Computed values

With DFT-r2SCAN, we obtain for Ca₂Ag₂F₇ (#12) a ρλ product along the least favorable axis of 736 ×10⁻¹⁶ Ω m² and a spin polarisation of the current of -100 %.

With DFT-r2SCAN, we obtain for Ni₂NbSn (#225) an Im ε_inter at ħω = 0.5 eV of 16, an Im ε_inter at ħω = 0.75 eV of 23, an Im ε_inter at ħω = 1 eV of 26, an Im ε_inter at ħω = 1.25 eV of 16, an Im ε_inter at ħω = 1.5 eV of 12 and an Im ε_inter at ħω = 2 eV of 15.